r2SCAN meta-GGA run on orthorhombic SrSnO3 (Pnma) finished: mass density = 6.37 g/cm3, decomposition energy ΔEd (compound minus competing phases) = -39 meV/atom, cohesive energy per atom = 5.20 eV per atom; vs measured: density 6.434 g/cm³ (perovskite, from unit-cell volume)
DFT (PBE) run on Gd3CrS6 (C2/m) finished: mass density = 5.54 g/cm3, decomposition energy ΔEd (compound minus competing phases) = 51 meV/atom, cohesive energy per atom = 5.06 eV per atom
r2SCAN meta-GGA run on CeSbSe (P4/nmm, tetragonal) finished: mass density = 6.87 g/cm3
DFT (PBE) run on tetragonal bismuth(III) oxybromide finished: mass density = 6.87 g/cm3, decomposition energy ΔEd (compound minus competing phases) = -53 meV/atom, cohesive energy per atom = 3.47 eV per atom; vs measured: density 8.1 g/cm³
r²SCAN+rVV10 run on LuAuSe2 (Pnma, orthorhombic) finished: mass density = 8.80 g/cm3, decomposition energy ΔEd (compound minus competing phases) = 84 meV/atom, cohesive energy per atom = 4.70 eV per atom
r2SCAN meta-GGA run on O3-NaRhO2 finished: mass density = 6.05 g/cm3, decomposition energy ΔEd (compound minus competing phases) = -80 meV/atom
DFT (PBEsol) run on antifluorite rubidium(I) oxide (Fm-3m, cubic) finished: mass density = 4.149 g/cm3, mean nearest-neighbour distance = 2.896 Å, unit-cell edge length a = 6.689 Å, average distance from the Rb site to its 4 nearest neighbors = 2.896 Å; vs measured: density 4 g/cm³, a = 6.74 Å (fluorite, X-ray diffraction)
r2SCAN meta-GGA run on RbBaBi2O6 (Fm-3m, cubic) finished: mass density = 7.75 g/cm3, cohesive energy per atom = 4.08 eV per atom, DOS at EF = 0.07 per eV per atom
r²SCAN+rVV10 run on CsCr3Te3 (P63/m, hexagonal) finished: mass density = 5.42 g/cm3, decomposition energy ΔEd (compound minus competing phases) = 6 meV/atom, cohesive energy per atom = 3.37 eV per atom
r2SCAN meta-GGA run on Na4Pd7As6 (Im-3m, cubic) finished: mass density = 7.25 g/cm3, cohesive energy per atom = 3.45 eV per atom, DOS at EF = 0.36 per eV per atom
r²SCAN+rVV10 run on ThCl2F2 (C2/m, monoclinic) finished: mass density = 5.57 g/cm3, decomposition energy ΔEd (compound minus competing phases) = -4 meV/atom, cohesive energy per atom = 5.67 eV per atom
r²SCAN+rVV10 run on tricalcium dibismuthide (R-3c, rhombohedral) finished: mass density = 4.64 g/cm3, decomposition energy ΔEd (compound minus competing phases) = 103 meV/atom, cohesive energy per atom = 3.30 eV per atom
r²SCAN+rVV10 run on potassium sulfhydrate (P21/m, monoclinic) finished: mass density = 1.78 g/cm3, decomposition energy ΔEd (compound minus competing phases) = -173 meV/atom, cohesive energy per atom = 3.03 eV per atom; vs measured: KSH (B22, R-3m): density 1.71 g/cm³
r2SCAN meta-GGA run on Sr2NiO2Cl2 (I4/mmm, tetragonal) finished: mass density = 4.53 g/cm3, decomposition energy ΔEd (compound minus competing phases) = 12 meV/atom, cohesive energy per atom = 4.79 eV per atom
DFT (PBE) run on trirutile-type lithium hexafluorogermanate finished: mass density = 3.41 g/cm3, decomposition energy ΔEd (compound minus competing phases) = -107 meV/atom, cohesive energy per atom = 4.27 eV per atom
DFT (PBE) run on scandium monoarsenide (P63/mmc, hexagonal) finished: mass density = 4.68 g/cm3, decomposition energy ΔEd (compound minus competing phases) = 76 meV/atom, cohesive energy per atom = 4.85 eV per atom, DOS at EF = 0.16 per eV per atom; vs measured: ScAs (Fm-3m): cohesive energy 945 kJ/mol (heats of formation)
r2SCAN meta-GGA run on KBeSb (P-6m2, hexagonal) finished: mass density = 3.39 g/cm3, decomposition energy ΔEd (compound minus competing phases) = 28 meV/atom, cohesive energy per atom = 2.76 eV per atom
r2SCAN meta-GGA run on LiTi3C2 (P63/mmc, hexagonal) finished: mass density = 3.50 g/cm3, cohesive energy per atom = 5.78 eV per atom, DOS at EF = 0.33 per eV per atom
optB86b-vdW run on Bi2BrCl (C2/m, monoclinic) finished: mass density = 6.85 g/cm3, decomposition energy ΔEd (compound minus competing phases) = 24 meV/atom
r2SCAN meta-GGA run on Cd2B5O9At·H2O (P1, triclinic) finished: mass density = 4.93 g/cm3, decomposition energy ΔEd (compound minus competing phases) = 45 meV/atom
r2SCAN meta-GGA run on α-quartz germanium(IV) oxide finished: mass density = 4.26 g/cm3, cohesive energy per atom = 4.95 eV per atom; vs measured: density 4.2797 g/cm³ (quartz form, X-ray), cohesive energy 4.9094 eV per atom (hexagonal, 0 K)
r2SCAN meta-GGA run on Mg2AlTaN4 (P2/c, monoclinic) finished: mass density = 6.57 g/cm3, decomposition energy ΔEd (compound minus competing phases) = 83 meV/atom, cohesive energy per atom = 5.58 eV per atom
r²SCAN+rVV10 run on magnesium gallium sulfide (I-4, tetragonal) finished: mass density = 3.17 g/cm3, decomposition energy ΔEd (compound minus competing phases) = 13 meV/atom, cohesive energy per atom = 3.96 eV per atom
r²SCAN+U run on normal spinel manganese gallium oxide finished: mass density = 5.68 g/cm3